- L21 TiRu₂Sn: PET-OMat-S (machine-learned potential) unit cell volume 249.3 Å³, number of atoms in the cell 16, volume per atom 15.58 Å³
- Ge₃SiTe₅ (I4/mcm): r2SCAN+rVV10 unit cell volume (Z = 4) 941.8 Å³
- zinc-blende AlSb: SCAN unit cell volume 235.2 Å³, number of atoms in the cell 8, volume per atom 29.41 Å³
- GaScIn2N4 (Cmmm): PBEsol unit cell volume 183.8 Å³, number of atoms in the cell 16, volume per atom 11.49 Å³